compound, symmetry, system, functional, computed band gap [eV]
orthorhombic CaO6PbSn2, Pmm2, -, WC, 1.38
cubic Ba4Bi3O12Zn, Im-3m, -, r²SCAN, 0.00
orthorhombic Cu3K2S5U, Cmcm, -, HSE, 0.00
tetragonal BaGeHgSr, P4/nmm, -, HSE, 0.15
orthorhombic Al3CuRh4, Pmmm, under 1.5 GPa pressure, LDA, 0.00
tetragonal AgF4Ra, I4/mcm, -, HSE, 3.02
triclinic AgF6Sn, P-1, -, r²SCAN, 1.01
orthorhombic Li3O4Rh, Cmmm, "(010) biaxial strain, ε = +1%", LDA, 0.25
tetragonal GeO6Ti2, P4_2/mnm, -, HSE, 2.97
trigonal AlHRaSi, P3m1, -, HSE, 1.26
rhombohedral FNRa2, R-3m, -, HSE, 1.63
monoclinic Fe4GaZn(100) surface, C2/m, 7.0 Å thick layer, HSE, 0.00
MnNiP4, P2/m, -, r²SCAN, 0.00
trigonal AuCdLaSb2, P3m1, -, LDA (VWN), 0.00
orthorhombic Al5CaZn2, Immm, -, r²SCAN, 0.00
tetragonal Br5Cl2K3Mn2, I4/mmm, -, HSE, 4.66